Computed values

Compound	Symmetry	Case	Theory	Total magnetic moment per atom [μ_B/atom]	expt.
VTl2F4	I4/mmm	+2.4% biaxial strain in the (001) plane	LDA	0.42	-
Fe2O3	Ia-3	-	r2SCAN+U	0.00	Fe2O3 (phase not stated): saturation moment per atom = 0.48 μB (saturation moment at 0 K, printed per Fe atom, ferromagnetic form)
orthorhombic copper aluminum ditelluride	#26	-	r2SCAN+rVV10	0.00	-
monoclinic RuTlKCl₆	#5	-	r2SCAN+rVV10	0.00	-
triclinic RhFeCa₂O₆	#2	-	r²SCAN	0.20	-
Ni2SnO4	Fd-3m	on the lattice of Ni2GeO4	PBEsol	0.57	-
orthorhombic Sn₅Ce₂	#65	-	r²SCAN	0.00	-
K2RhF6	P-3m1	-	r²SCAN	0.00	-
cubic Co₂NbMg	#225	-	LDA	0.14	-
cubic PtPd₆Li	#225	-	r²SCAN	0.14	-
orthorhombic Ag₂ClF₂	#70	-	r²SCAN	0.00	-
La4FeSb2S10	Pbcm	-	BLYP	0.24	-